1. RhCd2 (space group I4/mmm): r²SCAN density 10.17 g/cm³, atomization energy per atom 2.66 eV/atom, density of states at the Fermi level 0.28 per eV per atom
2. Lu2ScGe2 (space group P4/mbm): r²SCAN density 8.33 g/cm³, decomposition energy (negative if stable) 57 meV per atom, atomization energy per atom 4.95 eV/atom, density of states at the Fermi level 0.67 per eV per atom
3. RbNaMg$_2$F$_6$ (space group Cmcm): r²SCAN density 3.57 g/cm³, decomposition energy (negative if stable) 32 meV per atom, atomization energy per atom 4.55 eV/atom
4. PbInSeBr (space group R3m): r2SCAN+rVV10 density 6.31 g/cm³, decomposition energy (negative if stable) 68 meV per atom, atomization energy per atom 3.14 eV/atom
5. chalcopyrite-type CuPN$_2$: GGA-PBE density 5.20 g/cm³, decomposition energy (negative if stable) 70 meV per atom, atomization energy per atom 4.49 eV/atom
6. CuMnF$_4$ (space group C2/m): GGA-PBE density 4.23 g/cm³, decomposition energy (negative if stable) 43 meV per atom, atomization energy per atom 3.98 eV/atom, density of states at the Fermi level 0.28 per eV per atom
7. Ba$_2$NiFeO$_6$ (space group P4/mmm): r²SCAN density 6.67 g/cm³, atomization energy per atom 4.99 eV/atom, density of states at the Fermi level 0.542 per eV per atom
8. TlCu2Se2 (space group I4/mmm): r²SCAN density 7.64 g/cm³, decomposition energy (negative if stable) -41 meV per atom, atomization energy per atom 3.30 eV/atom, density of states at the Fermi level 0.44 per eV per atom
9. AlN: r²SCAN density 3.27 g/cm³, decomposition energy (negative if stable) -1623 meV per atom, atomization energy per atom 5.82 eV/atom [experimental value: density = 3.26 g/cm³ (point group 6mm), cohesive energy = 5.76 eV per atom (heats of formation)]
10. KNaBi2O4 (space group C2): r²SCAN density 6.33 g/cm³, decomposition energy (negative if stable) 23 meV per atom, atomization energy per atom 3.70 eV/atom
11. AgMn$_2$Se$_3$ (space group Cmc2$_1$): r2SCAN+rVV10 density 5.08 g/cm³, atomization energy per atom 3.61 eV/atom, density of states at the Fermi level 0.35 per eV per atom
12. MgSbO(BO$_3$) (space group Pnma): r2SCAN+rVV10 density 4.30 g/cm³, decomposition energy (negative if stable) 17 meV per atom, atomization energy per atom 5.54 eV/atom
13. Zr$_5$Pb$_3$P (space group P6$_3$/mcm): r²SCAN density 9.32 g/cm³, decomposition energy (negative if stable) -61 meV per atom, atomization energy per atom 5.20 eV/atom, density of states at the Fermi level 0.48 per eV per atom
14. RbOH·3H$_2$O (space group Pc), no spin: r2SCAN+rVV10 density 2.37 g/cm³, atomization energy per atom 3.57 eV/atom
15. CaZnOS (space group P63mc): r2SCAN+rVV10 density 3.74 g/cm³, decomposition energy (negative if stable) 9 meV per atom, atomization energy per atom 4.57 eV/atom [experimental value: density = 3.66 g/cm³ (hexagonal, calculated from lattice parameters)]
16. SnCN$_2$ (space group R-3m): r²SCAN density 4.064 g/cm³, mean NN distance 1.568 Å, length of lattice vector a 3.857 Å, unit-cell edge length c 15.11 Å, Sn-site bond length averaged over the 6 nearest neighbours 2.570 Å
17. LaPt2Si2 (space group I4/mmm): r²SCAN density 10.40 g/cm³, atomization energy per atom 6.06 eV/atom, density of states at the Fermi level 0.357 per eV per atom
18. Li$_2$PtP$_2$ (space group P4/mbm): r²SCAN density 6.02 g/cm³, atomization energy per atom 3.93 eV/atom, density of states at the Fermi level 0.262 per eV per atom
19. ScCrS$_3$ (space group R-3): r2SCAN+rVV10 density 3.41 g/cm³, decomposition energy (negative if stable) 73 meV per atom, atomization energy per atom 5.00 eV/atom
20. Ru$_9$Zn$_7$Sb$_8$ (space group Fm-3m): r²SCAN density 9.22 g/cm³, decomposition energy (negative if stable) -13 meV per atom, atomization energy per atom 3.86 eV/atom, density of states at the Fermi level 0.38 per eV per atom
21. MnRhTe (space group F-43m): r2SCAN+rVV10 density 8.30 g/cm³, decomposition energy (negative if stable) 24 meV per atom, atomization energy per atom 4.37 eV/atom, density of states at the Fermi level 0.42 per eV per atom
22. Sr2MnWO6 (space group P21/c): r2SCAN+U+rVV10 density 6.60 g/cm³, decomposition energy (negative if stable) -43 meV per atom [experimental value: Sr2MnWO6 (cubic, (NH4)3FeF6 type, Fm-3m): density = 6.59 g/cm³ (calculated from lattice constant)]
23. Fe$_2$ScVO$_6$ (space group R3): r2SCAN+U density 4.79 g/cm³, decomposition energy (negative if stable) 30 meV per atom
24. HfRhGe (space group Pnma): r²SCAN density 11.99 g/cm³, decomposition energy (negative if stable) -83 meV per atom, atomization energy per atom 6.16 eV/atom, density of states at the Fermi level 0.64 per eV per atom